Crystal, Symmetry, Method, Remark, Result
beta-silver orthovanadate, -, r2SCAN meta-GGA, has imaginary modes, electronic contribution to the dielectric constant 5.00; refractive index 2.24; refractive index anisotropy (Δn) 0.026; electronic zero-frequency reflectivity R(0) 0.146; electronic polarisability 16.6 Å³ per formula unit; highest infrared-active longitudinal optical mode frequency 825 cm⁻¹
MgZnSe2, Cm, r2SCAN and r2SCAN+rVV10, -, electronic contribution to the dielectric constant 5.19; ionic dielectric constant 2.72; refractive index 2.28; refractive index anisotropy (Δn) 0.032; electronic zero-frequency reflectivity R(0) 0.152; electronic polarisability 13.5 Å³ per formula unit
K2TiF5, Pnma, HSE06 hybrid DFT, -, electronic contribution to the dielectric constant 2.09; refractive index 1.45; refractive index anisotropy (Δn) 0.011; electronic zero-frequency reflectivity R(0) 0.033; electronic polarisability 7.72 Å³ per formula unit
AgHfF6, Fm-3m, HSE06 hybrid DFT, -, electronic contribution to the dielectric constant 2.16; refractive index 1.47; refractive index anisotropy (Δn) 0.000; electronic zero-frequency reflectivity R(0) 0.036; electronic polarisability 9.87 Å³ per formula unit
pyrochlore Tl2Mn2O7, -, HSE06 hybrid DFT, -, electronic contribution to the dielectric constant 7.56; refractive index 2.75; refractive index anisotropy (Δn) 0.000; electronic zero-frequency reflectivity R(0) 0.218; electronic polarisability 20.0 Å³ per formula unit
Ca5Si2N6, C2/m, r2SCAN meta-GGA, -, electronic contribution to the dielectric constant 4.73; ionic dielectric constant 18.1; refractive index 2.18; refractive index anisotropy (Δn) 0.074; electronic zero-frequency reflectivity R(0) 0.137; electronic polarisability 24.3 Å³ per formula unit
AuPS2, Pm, r2SCAN and r2SCAN+rVV10, -, electronic contribution to the dielectric constant 7.15; ionic dielectric constant 1.59; refractive index 2.67; refractive index anisotropy (Δn) 0.432; electronic zero-frequency reflectivity R(0) 0.208; electronic polarisability 14.1 Å³ per formula unit
tin(IV) sulfite, P21/c, HSE06 hybrid DFT, -, electronic contribution to the dielectric constant 2.93; refractive index 1.71; refractive index anisotropy (Δn) 0.112; electronic zero-frequency reflectivity R(0) 0.069; electronic polarisability 12.0 Å³ per formula unit
Ba3Al2S6, C2/c, r2SCAN and r2SCAN+rVV10, -, electronic contribution to the dielectric constant 4.45; ionic dielectric constant 6.72; refractive index 2.11; refractive index anisotropy (Δn) 0.067; electronic zero-frequency reflectivity R(0) 0.127; electronic polarisability 37.5 Å³ per formula unit
Ba2SrFe2O6, I4/mmm, HSE06 hybrid DFT, -, electronic contribution to the dielectric constant 4.38; refractive index 2.09; refractive index anisotropy (Δn) 0.174; electronic zero-frequency reflectivity R(0) 0.125; electronic polarisability 20.7 Å³ per formula unit
LaCrSbO6, Cc, r2SCAN+U and HSE06, -, electronic contribution to the dielectric constant 4.19; ionic dielectric constant 13.8; refractive index 2.05; refractive index anisotropy (Δn) 0.168; electronic zero-frequency reflectivity R(0) 0.118; electronic polarisability 14.8 Å³ per formula unit
SrBiSbO6, P-31c, HSE06 hybrid DFT, -, electronic contribution to the dielectric constant 3.50; refractive index 1.87; refractive index anisotropy (Δn) 0.247; electronic zero-frequency reflectivity R(0) 0.092; electronic polarisability 14.9 Å³ per formula unit